Calculated properties

CaCu₃Si₃GeO₁₂ in #148 | DFT (LDA) (remark: doubtful: it includes the strain energy of another functional's geometry) | mixing enthalpy with respect to Im3̄ CaCu₃Ge₄O₁₂ and Im3̄ CaCu₃Si₄O₁₂ 7.394 meV/atom